At the r²SCAN level, AgPd3Y2Si4 (P-4m2) shows a second-order elastic constant C11 of 205 GPa, a second-order elastic constant C12 of 78.7 GPa, a second-order elastic constant C13 of 112 GPa, a second-order elastic constant C33 of 197 GPa, a second-order elastic constant C44 of 50.8 GPa and a second-order elastic constant C66 of 42.4 GPa.
At the r²SCAN level, Cu2TaHfSi4 (P4mm) shows an absorptive part ε_2 of the interband dielectric function averaged from 800 to 2500 nm of 27.
According to r²SCAN + SOC, Cd2RbCsF6 (P4/mmm) has a r2SCAN+SOC band gap of 4.05 eV.
According to r²SCAN with HSE06 band edges, S at the O position (S(O)) in TiZrPb2O6 (R3m) (site 9b at 0.17 0.83 0.29) (remark: further charges may be stable) has a zero-phonon transition energy for electron capture by the q = +4 defect of 2.56 eV, a Franck-Condon shift d_FC for capture of an electron by a center of charge +4 of 0.75 eV, an average phonon energy for electron capture in charge state +4 of 48 meV, a lower limit on the Huang–Rhys factor for electron capture by a center of charge +4 of 15.7, a classical electron capture barrier for charge state +4 of 1.08 eV and a PL peak position for radiative electron capture by the +4 charge state of 1.80 eV.
According to r²SCAN + SOC, negative charge carriers (e⁻) in CuY3SiS7 (P6_3) has a (PF/τ)_max (300 K) of 6.5 ×10¹⁰ W/(m K² s), a (PF/τ)_max (600 K) of 13 ×10¹⁰ W/(m K² s) and a (PF/τ)_max (900 K) of 17 ×10¹⁰ W/(m K² s).
According to r²SCAN+U, Mo4CoK4O15 (P-1) has a conduction-band density-of-states effective mass of 11 m₀, a 300 K effective density of conduction-band states N_C of 9e+20 cm^-3, an energy offset of the next same-spin conduction band of 0.08 eV, a m_dh* of 14 m₀, an effective valence band density of states (300 K) of 1.3e+21 cm^-3 and a valence-band separation E_v1 − E_v2 within the VBM spin channel of 0.04 eV.
At the r²SCAN+rVV10 level, Cs3RbAu2P2 (Pm) shows an occupation n_5p per Cs atom of 6.0, a band center ε_5p − E_VBM of occupied Cs states of -10.04 eV, an occupation n_4p per Rb atom of 6.0, a band center ε_4p − E_VBM of occupied Rb states of -12.78 eV, an occupation n_5d per Au atom of 9.7 and a band center ε_5d − E_VBM of occupied Au states of -4.15 eV.
At the HSE level, Al2AgCuS3Te (Cm) (remark: doubtful) shows a harmonic mean of the directional hole effective masses of 0.871 m₀.
According to r²SCAN+rVV10, ErI2Br (C2/m) has an effective hole mass 4° away from the [101] direction of 0.57 m₀, an effective hole mass 5° away from the [10−1] direction of 1.8 m₀ and an effective mass of holes in the b direction of 1.9 m₀.
At the r²SCAN+rVV10 with HSE06 band edges level, a H monovacancy (V(H)) in C15H10Cl2O (P-1) (site 2i at 0.39 0.85 0.26, in equilibrium with the phases into which the crystal would decompose) (remark: further charges may be stable) shows a ΔH_f (E_F = E_VBM + E_g/2) of 2.37 eV.
At the r²SCAN level, Ir4Mg8Sr (I4/mmm) shows a bulk elastic modulus of 92 GPa.
At the LDA level, SnSi3CGe3 (Pmm2) (remark: doubtful: the gap is so narrow that the bands may be crossed or inverted) shows a calculated E_g^dir of 0.116 eV.
According to r²SCAN with HSE06 band edges, F on O's site in RbH2PO2 (Pnma) has a ZPL (h⁺ capture at q = -1) of 3.74 eV, a Franck–Condon shift for hole capture at charge -1 of 1.68 eV, a mean energy of the phonons coupled to hole capture by a centre of charge -1 of 63 meV, a crossing-point barrier for nonradiative multiphonon hole capture by the center in charge state -1 of 0.63 eV, a peak photon energy emitted if hole capture by the -1 charge state is radiative of 2.05 eV and an emission linewidth at room temperature for hole capture by the -1 charge state of 0.84 eV.
According to LDA, PdAu (R-3m) has a density of states within about 0.4 eV of the Fermi energy of 0.888 states/eV per atom.
At the r²SCAN level, hexagonal GaPtMn shows an occupation n_4p per Ga atom of 2.6 and a normalized first moment of the occupied Ga 4p projected density of states about E_F of -3.98 eV.
According to r²SCAN+rVV10, amorphous aluminum hafnium oxide (Hf/(Al+Hf) = 0.05) (remark: a learned potential made the glass) has a volumetric mass density of 3.63 g cm⁻³.
At the optPBE-vdW level, Cu2MnSiS3Se (Cm) (at 7.5 GPa) shows a magnetic moment per atom of 0.6 μ_B/atom.
At the r²SCAN level, MnCa5N5 (Pbcm) shows a V_zz(Mn) of -0.77 ×10²¹ V/m², a (V_xx − V_yy)/V_zz at the Mn site of 0.59, an abs(C_Q) for Mn of 6.11 MHz and a position of the highest-frequency peak in the manganese NQR spectrum of 1.73 MHz.
At the LDA level, AlB3N4 (Cm) (+0.8% uniaxial strain along [100]) shows a calculated energy gap of 2.5 eV.
According to GGA-PBEsol, TiZrGe2O8 (Immm) (at 5 GPa) has a frequency of the lowest Γ-point optical mode (negative values denote imaginary frequencies) of 35.02 cm⁻¹.
According to r²SCAN+rVV10 shifted to the HSE06 gap, AlLiCs2Sb2 (Ibam) has a refractive index n along [100] at λ = 589 nm of 3.43, a refractive index n_b at 589 nm of 3.06 and a refractive index n_c at 589 nm of 3.58.
At the r²SCAN-L level, Sc substituting for Ta in TaNb2W5 (I4/mmm) (1 in 4) shows a density of states within about 0.4 eV of the Fermi energy of 0.658 states/eV per atom.
According to r²SCAN+rVV10, cinnabar (HgS) has a conduction-band density-of-states effective mass of 0.59 m₀, a 300 K effective density of conduction-band states N_C of 1.1e+19 cm^-3, an energy of the next conduction band above the lowest one of 1.89 eV, a hole effective mass m_h* of 1.7 m₀, a m_dh* of 4.5 m₀ and an effective valence band density of states (300 K) of 2.4e+20 cm^-3.
According to PET-OMat-S (machine-learned potential), GaAlNAs (P2221) has a frequency of the lowest Γ-point optical mode (negative values denote imaginary frequencies) of 96.64 cm⁻¹.